formula, symmetry, method, volume of the unit cell (16 atoms) [Å³]
Li2InAlSe2S2, C2, r2SCAN0, 358.2